Calculations on the (01-12) surface of Ti4C3N [R-3m] (ending in half a plane of CN over 2 Ti) with DFT (r2SCAN) yield an outward shift δz of outer N atoms with respect to mid-slab of -0.19 Å and an outward shift δz of outer C atoms with respect to mid-slab of -0.08 Å.
Calculations on a Fe$_5$Co(10$\bar{1}$0) slab [P$\bar{3}$m1] (outermost layer 2 Fe, subsurface FeCo) with DFT (r2SCAN) yield an outward shift δz of outer Fe atoms with respect to mid-slab of -0.06 Å.
With DFT (r2SCAN), we obtain for a WGe$_2$(0 0 1) slab [Pnma] (outermost layer Ge, subsurface Ge) an outward shift δz of outer Ge atoms with respect to mid-slab of -0.88 Å.
With DFT (r2SCAN), we obtain for a monoclinic Sr$_2$SiO$_4$(0 0 1) slab (outermost layer Sr, subsurface O) an outward shift δz of outer Sr atoms with respect to mid-slab of -0.17 Å.
With DFT (r2SCAN), we obtain for the (100) surface of UMoC2 [Pnma] (ending in UMo over C) an outward shift δz of outer U atoms with respect to mid-slab of -0.08 Å and an outward shift δz of outer Mo atoms with respect to mid-slab of -0.20 Å.
With DFT (r2SCAN), we obtain for a ScS(0001) slab [P6$_3$/mmc] (outermost layer a half layer of S, subsurface Sc) an outward shift δz of outer S atoms with respect to mid-slab of -0.11 Å.
With DFT (r2SCAN), we obtain for the (001) surface of NdRhSi2 [Cmcm] (ending in NdRhSi2 over NdRhSi2) an outward shift δz of outer Nd atoms with respect to mid-slab of -0.10 Å and an outward shift δz of outer Rh atoms with respect to mid-slab of 0.05 Å.
Calculations on a CuZn$_2$IrO$_6$(1 0 $\bar{2}$) slab [P2$_1$/c] (outermost layer a half layer of Cu, subsurface O) with DFT (r2SCAN) yield an outward shift δz of outer Cu atoms with respect to mid-slab of -1.09 Å.